Compound; Symmetry; Method; Result
Y10Mg11In12O44; P-1; r2SCAN; "volume of the conventional unit cell 1036 Å³; number of formula units Z 1; volume per atom 13.45 Å³"
NbNF2; Pnma; r²SCAN+rVV10; "volume of the unit cell 205.6 Å³; number of atoms in the cell 16"